crystal & symmetry & method & result \\
\hline
beta-strontium cyanamide & - & HSE06 & unit-cell volume (hexagonal axes, 12 atoms) 207.4 Å³ \\
CoPd₂Ni₄ & R3m & PBEsol & unit-cell volume (hexagonal axes) 247.7 Å³; number of atoms in the cell 21; volume per atom 11.80 Å³ \\